Computed values

r2SCAN+rVV10 gives Ga1 In1 Se3 (P6₁, no. 169) a bulk modulus of 33 GPa.